1. AlGd (No. 57), 155Gd Mössbauer parameters: r2SCAN mean isomer shift δ with respect to a source in SmPd3 0.30 mm/s